[GAM] Lu4NO3 [Pm-3m], on the lattice of Sc4NO3: Poisson's ratio (Hill average) = 0.298, longitudinal speed of sound in a polycrystal = 6.071 km/s, transverse speed of sound in a polycrystal = 3.256 km/s, elastic Debye temperature = 479.5 K
[DFT (PBEsol)] KCaIrH6 [F-43m]: Poisson's ratio (Hill average) = 0.282, longitudinal speed of sound in a polycrystal = 3.932 km/s, transverse speed of sound in a polycrystal = 2.168 km/s, elastic Debye temperature = 318.2 K
[DFT (PBEsol)] ScAgZnSn [Pmmm]: Poisson's ratio (Hill average) = 0.292, longitudinal speed of sound in a polycrystal = 4.386 km/s, transverse speed of sound in a polycrystal = 2.379 km/s, elastic Debye temperature = 298.3 K
[DFT (PBEsol)] LuPd4In [F-43m]: Poisson's ratio (Hill average) = 0.354, longitudinal speed of sound in a polycrystal = 4.305 km/s, transverse speed of sound in a polycrystal = 2.047 km/s, elastic Debye temperature = 265.4 K
[HSE06 hybrid DFT] LiCa4Al3N6 [Im-3m]: Poisson's ratio (Hill average) = 0.266, longitudinal speed of sound in a polycrystal = 6.858 km/s, transverse speed of sound in a polycrystal = 3.871 km/s, elastic Debye temperature = 509.1 K
[DFT (PBEsol)] HfPtZn2 [Fm-3m]: Poisson's ratio (Hill average) = 0.378
[r2SCAN meta-GGA] V6SnPb [Pm-3], on the lattice of V6AlSn: Poisson's ratio (Hill average) = 0.435
[DFT (PBEsol)] Mn2OsSi [Pmmm] (remark: doubtful): Poisson's ratio (Hill average) = 0.266, longitudinal speed of sound in a polycrystal = 6.300 km/s, transverse speed of sound in a polycrystal = 3.558 km/s, elastic Debye temperature = 515.5 K
[DFT (PBEsol)] Ba2PtZn [Amm2]: Poisson's ratio (Hill average) = 0.285, longitudinal speed of sound in a polycrystal = 2.367 km/s, transverse speed of sound in a polycrystal = 1.299 km/s, elastic Debye temperature = 137.1 K
[HSE06 hybrid DFT] CaCu4Cd [F-43m]: Poisson's ratio (Hill average) = 0.320, longitudinal speed of sound in a polycrystal = 4.103 km/s, transverse speed of sound in a polycrystal = 2.112 km/s, elastic Debye temperature = 278.4 K
[HSE12s] LiTaPtHg [F-43m]: Poisson's ratio (Hill average) = 0.340, longitudinal speed of sound in a polycrystal = 4.090 km/s, transverse speed of sound in a polycrystal = 2.014 km/s, elastic Debye temperature = 268.8 K
[PBEsol+SOC] FrCsAgGaCl6 [F-43m]: Poisson's ratio (Hill average) = 0.340, longitudinal speed of sound in a polycrystal = 3.252 km/s, transverse speed of sound in a polycrystal = 1.602 km/s, elastic Debye temperature = 180.0 K
[rVV10] Kr [Fm-3m], at 4 gigapascals: Poisson's ratio (Hill average) = 0.330
[r2SCAN meta-GGA] HfNb3CN3 [Pm-3m]: Poisson's ratio (Hill average) = 0.276, longitudinal speed of sound in a polycrystal = 7.441 km/s, transverse speed of sound in a polycrystal = 4.137 km/s, elastic Debye temperature = 615.9 K